First-principles data

| Compound | Space group | System | Functional | Remark | Result |
|---|---|---|---|---|---|
| BaTaP2 | R-3m | - | HSE06 hybrid DFT | - | lowest zone-center optical phonon frequency (negative if imaginary) 78.95 cm-1 |
| ThAgLiTl$_{2}$O$_{4}$ | Cm, No. 8 | - | MACE-MPA-0 (machine-learned potential) | - | lowest zone-center optical phonon frequency (negative if imaginary) 34.11 cm-1 |
| CaMgSi$_{2}$Al | I$\bar{4}$m2, No. 119 | - | MACE-MPA-0 (machine-learned potential) | - | lowest zone-center optical phonon frequency (negative if imaginary) 134.0 cm-1 |
| Hf$_{2}$YN$_{3}$ | P$\bar{3}$m1, No. 164 | uniaxial strain ∥ [0001]: -1% | SevenNet-0 (machine-learned potential) | - | lowest zone-center optical phonon frequency (negative if imaginary) 81.38 cm-1 |
| Y4AsP2Se | P2/m | - | r2SCAN meta-GGA | - | lowest zone-center optical phonon frequency (negative if imaginary) 104.4 cm-1 |
| RuWN$_{2}$ | P3m1, No. 156 | - | PET-MAD-S 1.6 (machine-learned potential) | doubtful: it relaxed to a cell whose proportions differ from the given one's by over 8% | lowest zone-center optical phonon frequency (negative if imaginary) 113.2 cm-1 |
| Lu$_{2}$SbTe | P4/mmm, No. 123 | - | WC | - | lowest zone-center optical phonon frequency (negative if imaginary) 35.53 cm-1 |
| NaSbSe$_{2}$ | R$\bar{3}$m, No. 166 | - | r2SCAN meta-GGA | - | lowest zone-center optical phonon frequency (negative if imaginary) 48.16 cm-1 |
| ordered Mg$_{0.25}$Zn$_{0.75}$Se | P$\bar{4}$3m, No. 215 | - | HSE06 hybrid DFT | - | lowest zone-center optical phonon frequency (negative if imaginary) 66.73 cm-1 |
| AuSrBaSb | F$\bar{4}$3m, No. 216 | - | GGA-PBEsol | - | lowest zone-center optical phonon frequency (negative if imaginary) 42.30 cm-1; n$_{e}$ − n$_{o}$ 0.000 |
| ordered CdSe$_{0.6}$Te$_{0.4}$ | R3m, No. 160 | - | r2SCAN meta-GGA | - | lowest zone-center optical phonon frequency (negative if imaginary) 21.24 cm-1 |
| ScRbO$_{2}$ | P6$_{3}$/mmc, No. 194 | under an applied pressure of 4.5 GPa | PET-OMAD-S (machine-learned potential) | - | lowest zone-center optical phonon frequency (negative if imaginary) 75.02 cm-1 |